DFT results

formula & space group & theory & remark & result \\
\hline
C$_{6}$H$_{22}$N$_{2}$O$_{6}$P$_{2}$ & #14 & rVV10 & - & unit cell volume (76 atoms) 626.6 Å³ \\
AlNiP & #129 & HSE06 & - & unit cell volume (6 atoms) 78.03 Å³; volume per atom 13.01 Å³ \\
Ba4PtP & P2/m & r²SCAN+rVV10 & - & unit cell volume 284.7 Å³; number of formula units Z 1 \\
K$_{2}$CdGeSe$_{4}$ & #29 & r²SCAN+rVV10 & - & unit cell volume 1881 Å³; number of atoms in the cell 64 \\
germanium(IV) oxide (GeO$_{2}$) & #96 & SevenNet-l3i5 (machine-learned potential) & - & unit cell volume (12 atoms) 189.8 Å³ \\
LaYAgZn & #99 & SCAN+rVV10 & doubtful: the cell isn't fully relaxed & unit cell volume 97.91 Å³; number of formula units Z 1 \\
SrPd$_{2}$Au$_{4}$ & #139 & r²SCAN & - & unit cell volume 268.4 Å³; number of atoms in the cell 14; volume per atom 19.17 Å³ \\
LiTm$_{2}$AsS$_{2}$ & #194 & HSE06 & - & unit cell volume 254.5 Å³; number of formula units Z 2 \\